Simulation summary

According to GGA-PBE, Pb$_{7}$Te$_{2}$Cl$_{10}$ (#6) has a total magnetic moment of 0.00 μB per formula unit.
At the GGA-PBEsol level, K$_{2}$MnCl$_{4}$Br$_{2}$ (#139) (remark: another spin order may be lower) shows a total magnetic moment of 3.00 μB per formula unit.
According to r²SCAN, RhSi$_{31}$B$_{16}$P$_{16}$ (#5) (remark: the magnetic order is undecided) has a total magnetic moment of 0.96 μB per formula unit.
At the r²SCAN level, TiTaS4 (P-3m1) shows a total magnetic moment of 0.00 μB per formula unit.
According to N12, Co$_{3}$Ni$_{2}$Ag$_{3}$ (#65) (remark: another spin order may be lower) has a total magnetic moment of 5.86 μB per formula unit.
At the r2SCAN+U level, cesium metagermanate (Cs$_{2}$GeO$_{3}$) (#63) shows a total magnetic moment of 0.00 μB per formula unit.
According to LAK, Ba2FeRuO6 (Fm-3m) (remark: other calculations of this phase find no net moment) has a total magnetic moment of 8.00 μB per formula unit.
At the r²SCAN level, V$_{3}$N$_{2}$ (#194) (remark: the magnetic order is undecided) shows a total magnetic moment of 0.00 μB per formula unit.
According to r²SCAN, Co$_{2}$Be$_{9}$Al (#115) has a total magnetic moment of 0.00 μB per formula unit.
At the r²SCAN level, Dy2Ni2PbSb (P-4m2) (remark: 4f moments left out) shows a total magnetic moment of 0.00 μB per formula unit.
At the r2SCAN+rVV10 level, KNaPd$_{2}$S$_{4}$ (#11) shows a total magnetic moment of 0.00 μB per formula unit.
At the r²SCAN level, ScAsS (#129) shows a total magnetic moment of 0.00 μB per formula unit.
At the HSE06+D3 level, rock-salt strontium sulfide (#225) shows a total magnetic moment of 0.00 μB per formula unit.
According to BEEF-vdW, CsKMoOF$_{5}$ (#44) (remark: another spin order may be lower) has a total magnetic moment of 1.00 μB per formula unit.
According to r²SCAN, Fe$_{3}$CoB$_{4}$ (#25) has a total magnetic moment of 2.57 μB per formula unit.
At the r2SCAN+U+rVV10 level, LiCrGeO4 (P4322) shows a total magnetic moment of 0.00 μB per formula unit.
At the GGA-PBEsol level, ScTiFe$_{2}$Re$_{2}$ (#44) (remark: another spin order may be lower) shows a total magnetic moment of 2.61 μB per formula unit.
At the rMS-RPBEl level, Ti$_{5}$Co$_{4}$Pt (#123) (remark: other calculations of this phase find no net moment) shows a total magnetic moment of 3.52 μB per formula unit.
At the r²SCAN level, TaNbCo$_{4}$ (#164) (remark: doubtful: two programs disagree under PBEsol; another spin order may be lower) shows a total magnetic moment of 7.08 μB per formula unit.
According to r2SCAN+D4, CH3SCl5 (P-1) has a total magnetic moment of 0.00 μB per formula unit.
According to r²SCAN, Sr$_{4}$MnO$_{5}$ (#63) has a total magnetic moment of 0.00 μB per formula unit.
According to WC, Y2Co4SiGeAs2 (Amm2) (remark: another spin order may be lower) has a total magnetic moment of 2.46 μB per formula unit.
According to WC, FeCo4Ga5 (P4/mmm) has a total magnetic moment of 0.11 μB per formula unit.
According to BLYP, potassium blue bronze (K$_{3}$Mo$_{10}$O$_{30}$) has a total magnetic moment of 0.00 μB per formula unit.